r²SCAN predicts that Mn2CoGe (Imm2) has an E<sub>f</sub> of -0.14 eV per atom.